Computed values

Sr3Al2SnSi (Imm2)
functional: r2SCAN meta-GGA
conventional cell volume (14 atoms): 419.2 Å³